Calculations on InPt4Dy [F-43m] with r2SCAN meta-GGA yield an interband imaginary permittivity ε″ at 0.5 eV of 88, an interband imaginary permittivity ε″ at 0.75 eV of 34, an interband imaginary permittivity ε″ at 1 eV of 29, an interband imaginary permittivity ε″ at 1.25 eV of 26, an interband imaginary permittivity ε″ at 1.5 eV of 30 and an interband imaginary permittivity ε″ at 2 eV of 27. Calculations on InAg6Sb [P-6m2] with r2SCAN meta-GGA yield an interband imaginary permittivity ε″ at 3 eV of 8.0 and an interband imaginary permittivity ε″ at 5 eV of 4.1. With r2SCAN meta-GGA, we obtain for Zn3Ir2Sr2 [C2/m] an interband imaginary permittivity ε″ at 3 eV of 7.7 and an interband imaginary permittivity ε″ at 5 eV of 4.2. With r2SCAN meta-GGA, we obtain for Ga2PdSrGe [Cmcm] an interband imaginary permittivity ε″ at 0.5 eV of 24, an interband imaginary permittivity ε″ at 0.75 eV of 34, an interband imaginary permittivity ε″ at 1 eV of 39, an interband imaginary permittivity ε″ at 1.25 eV of 30, an interband imaginary permittivity ε″ at 1.5 eV of 23 and an interband imaginary permittivity ε″ at 2 eV of 16. Calculations on GaZnCa4 [P4/mmm] with r2SCAN meta-GGA yield an interband imaginary permittivity ε″ at 0.5 eV of 82, an interband imaginary permittivity ε″ at 0.75 eV of 34, an interband imaginary permittivity ε″ at 1 eV of 28, an interband imaginary permittivity ε″ at 1.25 eV of 20, an interband imaginary permittivity ε″ at 1.5 eV of 13 and an interband imaginary permittivity ε″ at 2 eV of 7.0. With r2SCAN+rVV10, we obtain for Ba3AsBr2 [Immm] an interband imaginary permittivity ε″ at 3 eV of 3.3 and an interband imaginary permittivity ε″ at 5 eV of 3.2. Calculations on AlZr6N [R-3] with r2SCAN meta-GGA yield an interband imaginary permittivity ε″ at 0.5 eV of 62, an interband imaginary permittivity ε″ at 0.75 eV of 48, an interband imaginary permittivity ε″ at 1 eV of 34, an interband imaginary permittivity ε″ at 1.25 eV of 31, an interband imaginary permittivity ε″ at 1.5 eV of 27 and an interband imaginary permittivity ε″ at 2 eV of 20. Calculations on Ga2PtMgCa [Imm2] with r2SCAN meta-GGA yield an interband imaginary permittivity ε″ at 3 eV of 8.7 and an interband imaginary permittivity ε″ at 5 eV of 5.2. With r2SCAN meta-GGA, we obtain for Pd9TiMg2 [P4/mmm] an interband imaginary permittivity ε″ at 0.5 eV of 63, an interband imaginary permittivity ε″ at 0.75 eV of 38, an interband imaginary permittivity ε″ at 1 eV of 24, an interband imaginary permittivity ε″ at 1.25 eV of 24, an interband imaginary permittivity ε″ at 1.5 eV of 35 and an interband imaginary permittivity ε″ at 2 eV of 31. Calculations on Al2ZnPt2NiZr3 [Amm2] with r2SCAN meta-GGA yield an interband imaginary permittivity ε″ at 3 eV of 14 and an interband imaginary permittivity ε″ at 5 eV of 10. With r2SCAN meta-GGA, we obtain for Ag3Ba2Ge [Pmm2] an interband imaginary permittivity ε″ at 3 eV of 5.7 and an interband imaginary permittivity ε″ at 5 eV of 4.3. With r2SCAN meta-GGA, we obtain for Cr4AlMnS8 [F-43m] an interband imaginary permittivity ε″ at 0.5 eV of 3.2, an interband imaginary permittivity ε″ at 0.75 eV of 5.5, an interband imaginary permittivity ε″ at 1 eV of 2.3, an interband imaginary permittivity ε″ at 1.25 eV of 0.19, an interband imaginary permittivity ε″ at 1.5 eV of 0.46 and an interband imaginary permittivity ε″ at 2 eV of 2.6. Calculations on Rh3LaGeB [Cmcm] with r2SCAN meta-GGA yield an interband imaginary permittivity ε″ at 0.5 eV of 17, an interband imaginary permittivity ε″ at 0.75 eV of 28, an interband imaginary permittivity ε″ at 1 eV of 26, an interband imaginary permittivity ε″ at 1.25 eV of 25, an interband imaginary permittivity ε″ at 1.5 eV of 26 and an interband imaginary permittivity ε″ at 2 eV of 19. With r2SCAN meta-GGA, we obtain for La2C2Cl [C2/c] an interband imaginary permittivity ε″ at 3 eV of 4.1 and an interband imaginary permittivity ε″ at 5 eV of 3.3. With r2SCAN meta-GGA, we obtain for ScV6Sn6 [P6/mmm] an interband imaginary permittivity ε″ at 0.5 eV of 76, an interband imaginary permittivity ε″ at 0.75 eV of 45, an interband imaginary permittivity ε″ at 1 eV of 38, an interband imaginary permittivity ε″ at 1.25 eV of 29, an interband imaginary permittivity ε″ at 1.5 eV of 22 and an interband imaginary permittivity ε″ at 2 eV of 17. Calculations on InZn17Mg [R3m] with r2SCAN meta-GGA yield an interband imaginary permittivity ε″ at 0.5 eV of 261, an interband imaginary permittivity ε″ at 0.75 eV of 130, an interband imaginary permittivity ε″ at 1 eV of 74, an interband imaginary permittivity ε″ at 1.25 eV of 47, an interband imaginary permittivity ε″ at 1.5 eV of 36 and an interband imaginary permittivity ε″ at 2 eV of 26.